- Ca₃O₆V (#36): r²SCAN theoretical density 3.15 g/cm³, energy relative to competing phases 68 meV/atom, cohesive energy 5.72 eV per atom
- amorphous Ge₀.₄Te₀.₂₁Se₀.₁₈S₀.₂₁: r2SCAN+rVV10 (remark: a learned potential made the glass) density (d) 4.492 g/cm³, modulus of elasticity 25.302 GPa, mean coordination number 2.800, mean bond length ⟨d⟩ 2.456 Å, formation energy -0.117 eV per atom
- Cl₂S₃Sc₄ (#166): r²SCAN theoretical density 3.23 g/cm³, energy relative to competing phases 10 meV/atom, cohesive energy 5.23 eV per atom, DOS at the Fermi level 0.42 per eV per atom
- F₆NaRu (#148): r²SCAN theoretical density 3.397 g/cm³, mean nearest-neighbour distance 1.919 Å, shortest Ru–neighbor distance in the first coordination shell 1.867 Å, maximum distance from Ru to its first-shell neighbors 1.867 Å